Computed values

## manganese bismuth telluride (Bi2MnTe4) (space group R-3m)
PBE results
highest vibrational frequency at Γ including longitudinal-transverse optical splitting: 145 cm⁻¹